{"compound": "Zr2ZnGa5", "space_group": "I4/mmm", "method": "r²SCAN", "unit-cell volume (Z = 4) [Å³]": 537.6}
{"compound": "Zn2MgO3", "space_group": "Imm2", "method": "PBEsol+D3", "volume of the conventional unit cell [Å³]": 141.2, "number of atoms in the cell": 12}
{"compound": "Mn3Co5", "space_group": "Pmm2", "method": "PET-OMat-S (machine-learned potential)", "cell volume V (Z = 1) [Å³]": 85.74}
{"compound": "Mg5Cd3S8", "space_group": "P-42m", "method": "PET-MAD-S 1.6 (machine-learned potential)", "unit cell volume [Å³]": 378.1, "number of atoms in the cell": 16}
{"compound": "OsCsO3F3", "space_group": "R-3m", "method": "r²SCAN+rVV10", "volume of the conventional unit cell (hexagonal axes) [Å³]": 877.9, "number of formula units Z": 6}
{"compound": "NiCo3Fe", "space_group": "P21/m", "method": "r²SCAN", "unit cell volume (Z = 2) [Å³]": 109.5}
{"compound": "ZnSiO3", "space_group": "Ibam", "method": "PBE", "cell volume (20 atoms) [Å³]": 288.6}
{"compound": "Y2Te3", "space_group": "P21/m", "method": "r²SCAN+rVV10", "conventional cell volume (Z = 4) [Å³]": 691.8, "volume per atom [Å³]": 34.59}
{"compound": "Hf2VTiS8", "space_group": "P-3m1", "method": "r²SCAN+D3(BJ)", "unit-cell volume [Å³]": 243.8, "number of atoms in the cell": 12}
{"compound": "Cu9Si12CO32F6", "space_group": "P-1", "method": "r²SCAN+U+rVV10", "unit cell volume [Å³]": 754.2, "number of formula units Z": 1}
{"compound": "Al9NiRu2Ta4", "space_group": "P4mm", "method": "r²SCAN", "volume of the conventional unit cell (16 atoms) [Å³]": 241.9, "volume per atom [Å³]": 15.12}
{"compound": "AgBe3AlO5", "space_group": "R-3m", "method": "r²SCAN", "volume of the conventional unit cell (hexagonal axes) [Å³]": 507.6, "number of atoms in the cell": 60, "volume per atom [Å³]": 8.460}
{"compound": "CuPSe3", "space_group": "R-3", "method": "r²SCAN+rVV10", "volume of the unit cell (hexagonal axes) [Å³]": 651.0, "number of formula units Z": 6, "volume per atom [Å³]": 21.70}
{"compound": "Na4Cs4PoTe3", "space_group": "I4mm", "method": "r²SCAN", "cell volume V (Z = 2) [Å³]": 992.1}
{"compound": "AlGaCdSeS2Te", "space_group": "P1", "method": "PET-OMat-S+D3(BJ) (machine-learned potential)", "volume of the unit cell [Å³]": 177.5, "number of formula units Z": 1}
{"compound": "RbBe2(BO3)F2", "space_group": "R32", "method": "r²SCAN", "cell volume (hexagonal axes, Z = 3) [Å³]": 337.2}